DFT results

triclinic Nb3Sc11O24 (P1, #1) | DFT (r2SCAN) | calculated least direct gap 3.49 eV
jeppeite (Ti6K2O13) (C2/m, #12) | DFT (r2SCAN) | calculated least direct gap 3.37 eV; vs experiment: band gap 3.5 eV (powder)